{"formula": "KNO3", "sg": "R3m, No. 160", "xc": "DFT-r2SCAN", "Fröhlich α (electrons)": 8.89, "hole–LO-phonon Fröhlich coupling α_h": 10.3, "averaged LO-phonon energy E_LO [meV]": 35}
{"formula": "CaB2O4", "sg": "Pbcn", "xc": "DFT-r2SCAN", "Fröhlich α (electrons)": 2.56, "electron polaron stabilization energy [meV]": 176, "polaron effective mass m*_p (electron) [m_e]": 0.89, "hole–LO-phonon Fröhlich coupling α_h": 5.84, "averaged LO-phonon energy E_LO [meV]": 66}